{"compound": "Rb2HgNiCl6", "space_group": "Fm-3m", "method": "r2SCAN+rVV10", "total spin moment [μB per formula unit]": 0.00}
{"compound": "trigonal LiLuSe2", "space_group": "#156", "method": "r2SCAN meta-GGA", "total spin moment [μB per formula unit]": 0.00}
{"compound": "triclinic Bi30MoSbSe40S8", "space_group": "#1", "method": "r2SCAN+rVV10", "remark": "the magnetic order is undecided", "total spin moment [μB per formula unit]": 2.96}
{"compound": "tetragonal Ta2VTe2", "space_group": "#139", "method": "r2SCAN+rVV10", "total spin moment [μB per formula unit]": 0.00}
{"compound": "tetragonal Fr4NpF10", "space_group": "#87", "method": "r2SCAN+U", "total spin moment [μB per formula unit]": 1.00}
{"compound": "monoclinic Ba2SnS4", "space_group": "#14", "method": "r2SCAN meta-GGA", "total spin moment [μB per formula unit]": 0.00}
{"compound": "orthorhombic MnFeCo2", "space_group": "#35", "method": "DFT (PBE)", "remark": "another spin order may be lower", "total spin moment [μB per formula unit]": 7.67}
{"compound": "rhombohedral HgMnTe2", "space_group": "#160", "method": "DFT (PBE)", "remark": "not the ground state; doubtful: the smearing may have much effect on the result", "total spin moment [μB per formula unit]": 4.99}